Task: estimate the r²SCAN+rVV10 result for a titanium aluminum carbide 312 (0001) (P63/mmc)/lanthanum aluminate (0001) (R-3c) junction.
Answer: smallest cross-interface atomic separation 1.96 Å and interfacial dipole 2.04 eV

Q: What does r²SCAN+rVV10 give for a TiIr3 (110) (Pm-3m)/aluminum antimonide (110) (F-43m) junction?
A: The smallest cross-interface atomic separation is 2.44 Å and the interfacial dipole is 0.124 eV.

Q: What does r²SCAN+rVV10 give for a strontium titanate (110) (Pm-3m)/BiAlO3 (11-20) (R3c) junction?
A: The smallest cross-interface atomic separation is 1.90 Å.

Task: estimate the r²SCAN+rVV10 result for a Cu3Au (110) (Pm-3m)/Ba3P4 (100) (Fdd2) junction.
Answer: smallest cross-interface atomic separation 2.24 Å and interfacial dipole 1.57 eV

Task: estimate the r²SCAN+rVV10 result for a terbium monotelluride (100) (Fm-3m)/gadolinium indate (10-10) (P63cm) junction.
Answer: smallest cross-interface atomic separation 2.08 Å and interfacial dipole 0.39 eV

Q: What does r²SCAN+rVV10 give for a zirconium (0001) (P63/mmc)/NbBO4 (100) (I41/amd) junction?
A: The smallest cross-interface atomic separation is 2.22 Å and the interfacial dipole is -0.53 eV.

Task: estimate the r²SCAN+rVV10 result for a Co2AlSi2 (0001) (P-3m1)/InGaO3 (0001) (P63/mmc) junction.
Answer: smallest cross-interface atomic separation 1.66 Å and interfacial dipole 0.262 eV

Q: What does r²SCAN+rVV10 give for a Sb2Te (0001) (P-3m1)/Ba2NF (10-11) (R-3m) junction?
A: The smallest cross-interface atomic separation is 3.50 Å and the interfacial dipole is 2.26 eV.

Task: estimate the r²SCAN+rVV10 result for a cobalt disilicide (111) (Fm-3m)/Mg4Ta2O9 (0001) (P-3c1) junction.
Answer: smallest cross-interface atomic separation 2.71 Å and interfacial dipole 0.77 eV

Task: estimate the r²SCAN+rVV10 result for a lithium iodide (100) (Fm-3m)/silicon (100) (Fd-3m) junction, lattice match 3.
Answer: smallest cross-interface atomic separation 2.58 Å and interfacial dipole -1.44 eV

Task: estimate the r²SCAN+rVV10 result for Pnma Ir2Si(010) on Pca21 HfO2(100).
Answer: smallest cross-interface atomic separation 1.72 Å and interfacial dipole 0.464 eV

Q: What does r²SCAN+rVV10 give for a hafnium dodecaboride (111) (Fm-3m)/copper (111) (Fm-3m) junction, lattice match 2?
A: The smallest cross-interface atomic separation is 2.09 Å.

Q: What does r²SCAN+rVV10 give for Fd-3m ZnAl2O4(111) on P3121 GeO2(10-10)?
A: The smallest cross-interface atomic separation is 1.83 Å.

Task: estimate the r²SCAN+rVV10 result for a PdCoO2 (0001) (R-3m)/bismuth telluride (0001) (R-3m) junction.
Answer: smallest cross-interface atomic separation 2.46 Å

Task: estimate the r²SCAN+rVV10 result for a niobium diselenide (0001) (P63/mmc)/cobalt (100) (Fm-3m) junction.
Answer: smallest cross-interface atomic separation 2.36 Å

Task: estimate the r²SCAN+rVV10 result for Im-3m Na(110) on P21/c HfO2(111).
Answer: smallest cross-interface atomic separation 2.21 Å and interfacial dipole -0.201 eV

Task: estimate the r²SCAN+rVV10 result for a Ba2Nb5O9 (001) (P4/mmm)/carbon (111) (Fd-3m) junction, lattice match 2.
Answer: smallest cross-interface atomic separation 2.27 Å

Task: estimate the r²SCAN+rVV10 result for I4/mcm CuAl2(110) on P21/c As2Se3(010).
Answer: smallest cross-interface atomic separation 2.43 Å and interfacial dipole -0.22 eV

Task: estimate the r²SCAN+rVV10 result for Pm-3m YMg(100) on Pm-3m BaSnO3(100).
Answer: smallest cross-interface atomic separation 1.88 Å and interfacial dipole -0.262 eV

Q: What does r²SCAN+rVV10 give for P3121 GeO2(10-11) on P42/nmc HfO2(100)?
A: The smallest cross-interface atomic separation is 1.75 Å and the interfacial dipole is 1.24 eV.

Task: estimate the r²SCAN+rVV10 result for P213 PtAl(111) on P-3m1 CaO2H2(0001).
Answer: smallest cross-interface atomic separation 1.83 Å and interfacial dipole 3.00 eV

Task: estimate the r²SCAN+rVV10 result for a LuMg (110) (Pm-3m)/Gd3GaO6 (110) (Cmc21) junction.
Answer: smallest cross-interface atomic separation 2.10 Å and interfacial dipole 1.96 eV

Q: What does r²SCAN+rVV10 give for a Hf5Ge3 (10-10) (P63/mcm)/tungsten trioxide (001) (P4/nmm) junction?
A: The smallest cross-interface atomic separation is 1.99 Å and the interfacial dipole is -2.06 eV.

Q: What does r²SCAN+rVV10 give for a ruthenium aluminide (111) (Pm-3m)/zirconium disulfide (0001) (P-3m1) junction?
A: The smallest cross-interface atomic separation is 2.16 Å and the interfacial dipole is -0.69 eV.

Q: What does r²SCAN+rVV10 give for a vanadium nitride (100) (Fm-3m)/antimony telluride (0001) (R-3m) junction?
A: The smallest cross-interface atomic separation is 3.03 Å and the interfacial dipole is -0.60 eV.

Task: estimate the r²SCAN+rVV10 result for a Nb3Te (110) (Pm-3n)/lanthanum hafnate (110) (Fd-3m) junction.
Answer: smallest cross-interface atomic separation 1.99 Å and interfacial dipole 1.40 eV

Task: estimate the r²SCAN+rVV10 result for Im-3m W(110) on I4/mmm Ba2SnO4(001).
Answer: smallest cross-interface atomic separation 1.83 Å and interfacial dipole 3.93 eV

Task: estimate the r²SCAN+rVV10 result for a copper (111) (Fm-3m)/Ca3SiO (100) (Pnma) junction.
Answer: smallest cross-interface atomic separation 2.55 Å and interfacial dipole 2.60 eV

Task: estimate the r²SCAN+rVV10 result for a Ni2In3 (01-11) (P-3m1)/gallium germanium telluride (0001) (R-3m) junction.
Answer: smallest cross-interface atomic separation 2.58 Å and interfacial dipole 0.31 eV